Calculated properties

[r²SCAN] Ti1 W1 (space group Pmmn): modulus of elasticity in shear = 74.6 GPa, Young's modulus (Y) = 198 GPa, Poisson's coefficient ν = 0.33, crystallographic density D_x = 11.8 g/cm³, inverse volume compressibility = 188 GPa, elastic anisotropy index Aᵁ = 0.13
[r²SCAN] As6 Ga2 In4 Sr3 (space group P6_3mc): modulus of elasticity in shear = 35 GPa, Young's modulus (Y) = 86 GPa
[r²SCAN] Ag3 Au1 La4 (space group Pm): modulus of elasticity in shear = 15.6 GPa, Young's modulus (Y) = 42.9 GPa, Poisson's coefficient ν = 0.37, crystallographic density D_x = 7.87 g/cm³, inverse volume compressibility = 56.6 GPa, elastic anisotropy index Aᵁ = 0.45
[r²SCAN] Al7 Au2 Y3 (space group R-3m): modulus of elasticity in shear = 64.2 GPa, Young's modulus (Y) = 158 GPa, Poisson's coefficient ν = 0.23, crystallographic density D_x = 6.10 g/cm³, inverse volume compressibility = 98.2 GPa, elastic anisotropy index Aᵁ = 0.04
[r²SCAN] Al1 Pt9 Ta2 (space group P4/mmm): modulus of elasticity in shear = 99.0 GPa, Young's modulus (Y) = 264 GPa, Poisson's coefficient ν = 0.33, crystallographic density D_x = 19.3 g/cm³, inverse volume compressibility = 265 GPa, elastic anisotropy index Aᵁ = 0.14
[r²SCAN] Na (space group P63/mmc): modulus of elasticity in shear = 2.8 GPa, Young's modulus (Y) = 7.4 GPa, Poisson's coefficient ν = 0.34, crystallographic density D_x = 1.01 g/cm³, inverse volume compressibility = 7.7 GPa, elastic anisotropy index Aᵁ = 0.99; vs lab value: density 1.009 g/cm³ (hcp, 5 K, X-ray); Na (Im-3m): bulk modulus 7 GPa; Na (bcc, Im-3m): shear modulus 2.53 GPa (298 K), Young's modulus 6.8 GPa, Poisson's ratio 0.34 (298 K)
[r²SCAN] Li5 O16 Ti8 (space group P1): modulus of elasticity in shear = 99 GPa, Young's modulus (Y) = 248 GPa
[r²SCAN] Ca2NiAl4Si2 (space group I4/mmm): modulus of elasticity in shear = 54 GPa, Young's modulus (Y) = 131 GPa
[r²SCAN] Ta6CoGa2 (space group P-62m): modulus of elasticity in shear = 101 GPa, Young's modulus (Y) = 262 GPa, Poisson's coefficient ν = 0.29, crystallographic density D_x = 14.4 g/cm³, inverse volume compressibility = 210 GPa, elastic anisotropy index Aᵁ = 0.22
[r²SCAN] ordered Hf0.5Ti0.5O2 (space group P2/c): modulus of elasticity in shear = 67 GPa, Young's modulus (Y) = 178 GPa
[r2SCAN+rVV10] Y6AsTe5 (space group C2/m): modulus of elasticity in shear = 32.6 GPa, Young's modulus (Y) = 84.0 GPa, Poisson's coefficient ν = 0.29, crystallographic density D_x = 6.09 g/cm³, inverse volume compressibility = 66.1 GPa, elastic anisotropy index Aᵁ = 2.1
[r²SCAN] Y2MnAl3 (space group R-3m): modulus of elasticity in shear = 60.8 GPa, Young's modulus (Y) = 145 GPa